Computed values

compound  space group  system  functional  remark  defect formation energy E^f for a mid-gap Fermi level [eV]
CuAlBr₄  P-42c  Cu vacancy, equilibrated with the crystal's decomposition phases  r²SCAN+rVV10 with HSE06 band edges  further charges may be stable  -0.50